Calculated properties

Calculations on slaked lime in P-3m1, trigonal with Pollmann-Büttner model on r2SCAN+rVV10, with the ions' screening yield a direct exciton binding energy including phonon screening of 0.3439 eV and an exciton radius for the direct transition with phonon screening of 4.1 Å.